Simulation summary

## SnSb2Te4 (No. 166), hole carriers
HSE06 + SOC results
Seebeck coefficient at 600 K and a carrier concentration of 1e+18 cm⁻³: 164 μV K⁻¹
Seebeck coefficient at 600 K and a carrier concentration of 1e+19 cm⁻³: 314 μV K⁻¹
Seebeck coefficient at 600 K and a carrier concentration of 1e+20 cm⁻³: 191 μV K⁻¹
Seebeck coefficient at 600 K and a carrier concentration of 1e+21 cm⁻³: 60 μV K⁻¹

## Cs2RbScBi2 (No. 72)
r²SCAN+rVV10 results
energy above hull (E_hull): 0.0 meV per atom
cohesive energy (E_coh): 2.63 eV/atom
density: 4.90 g/cm³
ΔE_f with SOC: -0.669 eV/atom

## La2Pd4InSn3 (No. 115)
r2SCAN results
shortest Pd–Sn distance: 2.60 angstrom
shortest Pd–In distance: 2.70 angstrom
shortest La–Pd distance: 3.47 angstrom

## ZrNCl/PtSe2 heterobilayer
r²SCAN+rVV10 results
adhesion energy: 12.68 meV/Å^2
interlayer separation: 3.436 angstrom
interfacial dipole shift: -0.102 eV

## IrZnIn (No. 47)
r2SCAN results
reflectance (λ = 450 nm): 29 %
reflectance (λ = 550 nm): 40 %
reflectance (λ = 633 nm): 54 %
reflectance (λ = 650 nm): 56 %

## Nb4GeSe8 (P-1), neutral Se vacancy (site 1 of 4), 26-atom cell
rVV10 results
DOS near E_F (about ±0.4 eV): 0.451 states/eV per atom

## NiNF (No. 164)
r²SCAN+rVV10 results
electron band mass: 0.89 m0

## Ni2P2O7 (No. 15)
r²SCAN+U results
max. atomic moment: 1.74 μ_B
saturation magnetisation μ_0M_s: 0.00 T
lowest energy among non-FM spin configurations, referenced to FM: -1.6 meV per magnetic atom

## BaCaAgZn (No. 38)
r2SCAN results
modulus of the calcium nuclear quadrupole coupling e²Qq/h: 1.35 MHz
highest zero-field quadrupole resonance frequency of the Ca nuclei: 0.274 MHz
zz component of the Ag electric-field-gradient tensor in its principal axis system: -6.56 ×10²¹ V/m²
asymmetry parameter η of the Ag EFG tensor: 0.07
zz component of the Zn electric-field-gradient tensor in its principal axis system: 3.50 ×10²¹ V/m²
asymmetry parameter η of the Zn EFG tensor: 0.15

## Na3BP2 (P21/c)
strained cells' stresses (r²SCAN) results
P-wave modulus (AMSET input): 40 GPa

## BaPu2Se4 (Cmcm)
r²SCAN+rVV10 results
5p orbital population per Ba atom (occupied states): 6.0
VBM-referenced center of mass of the occupied Ba 5p partial DOS: -12.98 eV
6d orbital population per Pu atom (occupied states): 2.0
5f orbital population per Pu atom (occupied states): 5.3
VBM-referenced center of mass of the occupied Pu 5f partial DOS: -0.63 eV
4p orbital population per Se atom (occupied states): 4.7

## MgZnSeS (P1), -2.4% biaxial strain in the (001) plane
PBEsol results
remark: without LO-TO splitting
highest phonon wavenumber at q = 0 (without LO–TO splitting): 357 cm-1